First-principles data

compound  symmetry  functional  result
triclinic NpCl2F2  P-1  r2SCAN+rVV10 shifted to the HSE06 gap  refractive index at 589 nm (at 52° from b) 1.70; refractive index at 589 nm (at 46° from c) 1.71; refractive index at 589 nm (at 47° from c) 2.01
trigonal Li2BaCaAs2  P-3m1  r2SCAN shifted to the HSE06 gap  refractive index at 589 nm (across c) 3.28; refractive index at 589 nm (along c) 3.60